* graphite (C) (#194): rVV10 cell volume 35.74 Å³, number of atoms in the cell 4, volume per atom 8.935 Å³
* TaGeSi (Pmc21): PBEsol cell volume (Z = 4) 190.0 Å³, volume per atom 15.83 Å³
* Y(SeO₃)F (#14): r2SCAN cell volume (24 atoms) 323.5 Å³
* CeSn₃O₈ (#71): HSE06 cell volume (24 atoms) 309.8 Å³
* CsHf11Bi3 (P-3m1): r2SCAN cell volume (Z = 2) 811.2 Å³, volume per atom 27.04 Å³
* Sr2Ru2Rh3B4 (Fmmm): PBEsol cell volume 620.4 Å³, number of atoms in the cell 44
* NiSe (#131): r2SCAN cell volume 74.08 Å³, number of formula units Z 2, volume per atom 18.52 Å³
* Rb₂MgSi₄ (#216): r2SCAN cell volume (28 atoms) 826.8 Å³, volume per atom 29.53 Å³
* Rh₄IrAl₅ (#123): r2SCAN cell volume 132.4 Å³, number of atoms in the cell 10
* Cd (#63): PBEsol cell volume (4 atoms) 84.02 Å³
* Ag₂NiInF₈ (#10): r2SCAN+U cell volume 172.7 Å³, number of formula units Z 1
* Bi₂RuFeO₆ (#146): PBEsol cell volume (hexagonal axes) 363.3 Å³, number of formula units Z 3, volume per atom 12.11 Å³
* MgBi₂O₆ (#162): PBEsol cell volume (9 atoms) 116.2 Å³
* LaZnGa (#194): r2SCAN cell volume 140.7 Å³, number of atoms in the cell 6
* Y₂ZnAs₂Se (#160): r2SCAN+rVV10 cell volume (hexagonal axes) 430.9 Å³, number of formula units Z 3
* Ba₂Ru₂HgAs₂ (#139): r2SCAN+rVV10 cell volume 349.9 Å³, number of formula units Z 2
* Co₂Cu₂Ni (#2): PBEsol cell volume 53.83 Å³, number of atoms in the cell 5, volume per atom 10.77 Å³
* Sr₃Ni₆Si₂P₄ (#71): r2SCAN cell volume (Z = 2) 497.7 Å³
* antiperovskite Ba3SnO (Pm-3m): MACE-MPA-0 (machine-learned potential) cell volume (Z = 1) 165.8 Å³
* K₃V₅O₁₄ (#157): r2SCAN cell volume 327.6 Å³, number of formula units Z 1, volume per atom 14.89 Å³
* In₃Al₂PAs₄ (#8): PBE cell volume 526.6 Å³, number of formula units Z 2, volume per atom 26.33 Å³
* Sr₃Al₂O₆ (#139): r2SCAN cell volume (Z = 2) 283.6 Å³
* Mg₅SnSe₄Te₂ (#25): r2SCAN cell volume 290.8 Å³, number of atoms in the cell 12
* HgBiAs (#160): r2SCAN+rVV10 cell volume (hexagonal axes, 9 atoms) 264.9 Å³
* In₂Ga₂SSe₃ (#156): PBE+D3(BJ) cell volume 209.6 Å³, number of formula units Z 1
* LaHS (#194): r2SCAN cell volume (6 atoms) 109.0 Å³
* Ta₃Mo (#225): r2SCAN cell volume 276.8 Å³, number of atoms in the cell 16, volume per atom 17.30 Å³
* Na3Ag2Br5 (I4/mmm): HSEsol cell volume (Z = 2) 490.4 Å³
* KHoIn₂I₆ (#146): r2SCAN+rVV10 cell volume (hexagonal axes) 1323 Å³, number of formula units Z 3, volume per atom 44.11 Å³
* GaTeCl (Pnnm): r2SCAN+rVV10 cell volume (Z = 4) 344.0 Å³
* ThRu (#221): r2SCAN+rVV10 cell volume 44.14 Å³, number of atoms in the cell 2
* TiW2Mn (P4/nmm): WC cell volume 114.7 Å³, number of atoms in the cell 8